At the r2SCAN level, the (011) facet of BiVO4 (space group Pbcn, #60) (terminated by BiO (out of BiVO2) over O, VO (out of BiVO2) and O) shows a scalar surface stress ½ Tr f (positive if tensile) of 0.3 N/m.

According to r2SCAN, Li2PtH6 (space group Fm-3m, #225) has a mass per unit volume of 4.77 g/cm^3, a formation energy with respect to competing phases of -44 meV/atom and a cohesive energy of 2.96 eV atom⁻¹.

At the AMSET without the carriers' screening of phonons (r²SCAN's bands fitted to HSE06's, with spin-orbit coupling) level, Fe3Al2Si3 (space group P-1, #2) shows a μp at 600 K from AMSET of 57 cm² V⁻¹ s⁻¹, an AMSET-calculated p-type power factor maximized over carrier concentration at 600 K of 25.3 μW/(cm K²), a Seebeck coefficient calculated with AMSET at 600 K and a hole concentration of 10¹⁹ cm⁻³ of 367 μV/K, a peak p-type ZT at 600 K with an assumed lattice thermal conductivity of 0.92, an AMSET-calculated p-type mobility at 600 K along the axis with the second-highest mobility of 55 cm² V⁻¹ s⁻¹ and a polar optical phonon scattering rate of holes in the pure crystal at 600 K of 43.3 per ps.

According to r²SCAN+rVV10, KAgHgBr5 (space group C2/c) has a calculated bandgap of 0.00 eV.